Computed values

Calculations on palladium indium antimonide (PdInSb) (space group No. 216) with r2SCAN meta-GGA yield a centroid of the occupied Sb 5s PDOS (E_F = 0) of -9.59 eV, an electron occupation of the 5p subshell per antimony atom of 3.3 and a centroid of the occupied Sb 5p PDOS (E_F = 0) of -3.63 eV.
Calculations on calcium fluorovanadate (space group No. 2) with r2SCAN meta-GGA yield a ρ_calc of 3.32 g/cm³.
Calculations on electrons as charge carriers in intermetallic Ca2ZnBi2 (space group No. 36) with r2SCAN + spin-orbit coupling (remark: The undoped crystal's own electrons and holes change the coefficient by 10 μV/K or more up to 10²⁰ per cm³ at 300 K, up to 10²⁰ at 600 K and up to 10²⁰ at 900 K, and the second set's often at heavier doping and lower temperature too. Those values hang on the overlap, and on giving electrons and holes the same relaxation time. r2SCAN can close a real gap. HSE06 gives these bands no gap) yield a maximum power factor divided by relaxation time at 300 K of 3.4 ×10¹⁰ W/(m K² s), a maximum power factor divided by relaxation time at 600 K of 11 ×10¹⁰ W/(m K² s) and a maximum power factor divided by relaxation time at 900 K of 21 ×10¹⁰ W/(m K² s).
Calculations on Ca2LaUO6 (space group Pc) with r2SCAN+U yield an electron occupation of the 5f subshell per uranium atom of 2.6, a VBM-referenced center of mass of the occupied U 5f partial DOS of -1.63 eV, an electron occupation of the 2p subshell per oxygen atom of 4.9 and a VBM-referenced center of mass of the occupied O 2p partial DOS of -2.92 eV.
With HSE06 hybrid DFT, we obtain for a F-on-Se substitution (F_{Se}) in Zn2TeSe (space group No. 160) a (−/+) charge transition level above the VBM of 1.31 eV and a (−/+) charge transition level below the CBM of 0.24 eV.
Calculations on intermetallic YAu2In2 (space group No. 139) with optB86b-vdW yield a theoretical E_gap of 0.00 eV.
With r2SCAN meta-GGA, we obtain for intermetallic Sc6Pd7Al16 (space group No. 225) an average Bader volume per Sc atom of 13.2 Å^3, an average Bader volume per Pd atom of 31.1 Å^3 and an average Bader volume per Al atom of 11.3 Å^3.
Calculations on dysprosium silver germanide (DyAgGe) (space group No. 189) with r2SCAN meta-GGA yield a V_zz at the Ag nucleus of -1.61 ×10²¹ V/m² and an Ag-site field-gradient asymmetry parameter of 0.17.
With r2SCAN meta-GGA, we obtain for PtSi on AlGaAs2(110) an interfacial energy of 0.81 J m⁻².
Calculations on niobium gold tin boride (Nb4AuSnB2) (space group No. 187) with r2SCAN meta-GGA yield a DOS(E_F) (with SOC) of 0.47 per eV per atom.
Calculations on intermetallic La2Pd2Zn (space group No. 127) with r2SCAN meta-GGA (remark: elastically unstable) yield an elastic modulus c11 of 66.2 GPa, an elastic modulus c12 of 73.5 GPa, an elastic modulus c13 of 63.7 GPa, an elastic modulus c33 of 114 GPa, an elastic modulus c44 of 28.9 GPa and an elastic modulus c66 of 28.5 GPa.
Calculations on a Cl-on-F substitution (Cl_{F}) in HgGeF6 (space group No. 148) (substitution level 1/24) with r2SCANh yield a theoretical max. energy gap near E_F of 3.792 eV and a theoretical HOMO-LUMO gap of 3.792 eV.
With r2SCAN meta-GGA, we obtain for intermetallic ScMo (space group No. 74) an elastic modulus c11 of 208 GPa, an elastic modulus c12 of 61.3 GPa, an elastic modulus c13 of 69.3 GPa, an elastic modulus c22 of 193 GPa, an elastic modulus c23 of 67.6 GPa and an elastic modulus c33 of 172 GPa.
Calculations on a Pb-on-Na antisite defect (Pb_{Na}) in sodium lead iodide (Na2PbI4) (space group No. 65) (growth conditions most conducive to defect formation) with r2SCAN+rVV10 with HSE06 band edges yield a ΔE_f(q = +1) with the Fermi energy at the VBM of -1.52 eV, a ΔE_f(q = -1) with the Fermi energy at the VBM of 3.85 eV, a ΔE_f(q = -2) with the Fermi energy at the VBM of 6.90 eV and a ΔE_f(q = -3) with the Fermi energy at the VBM of 10.44 eV.
Calculations on Mg8RhIn2 (space group Immm) with r2SCAN meta-GGA yield a mean Bader effective charge Q_B of Mg of 1.41 e, a mean Bader effective charge Q_B of Rh of -5.30 e and a mean Bader effective charge Q_B of In of -2.99 e.
With r2SCAN meta-GGA, we obtain for a Mo-on-Ta substitution (Mo_{Ta}) (site 1 of 2) in tantalum niobium nitride (Ta3Nb5N8) (space group No. 187) (with 16.7% molybdenum) a length of lattice vector a of 2.960 angstrom, a unit cell dimension c of 22.36 angstrom, an avg. dopant–NN distance (6 neighbors) of 2.187 angstrom and a relative variation of the volume per atom of -0.297 %.